| crystal | symmetry | theory | volume of the structure optimised with an ML potential alone [Å³/atom] | formation energy E_f from a purely MLIP-based relaxation [eV per atom] | ML-predicted energy above hull at the ML-relaxed geometry [meV/atom] |
|---|---|---|---|---|---|
| TlAl6TaS12 | #148 | a learned potential, which relaxed it where DFT didn't | 21.32 | -1.058 | 164 |
| Mg3NiAl3Si2 | #189 | a learned potential, which relaxed it where DFT didn't | 16.45 | -0.241 | 46 |